Simulation summary

r2SCAN+rVV10 predicts that orthorhombic LuPb2TlS4 (Cmmm) has a density of 7.52 g/cm³, an energy above competing phases of 14 meV/atom and a cohesive energy of 4.35 eV/atom.

DFT (PBE) gives trigonal Re3W9Hf4Ce2 (P-3m1) a density of 15.75 g/cm³, an energy above competing phases of 80 meV/atom, a cohesive energy of 7.50 eV/atom and a states at Fermi level of 0.78 per eV per atom.